First-principles data

MnFe3 (space group P63/mmc, #194) / r2SCAN+SOC / magnetic anisotropy constant: -0.20 MJ/m³ / magnetic anisotropy energy: -0.015 meV per magnetic atom / spin magnetisation: 0.73 T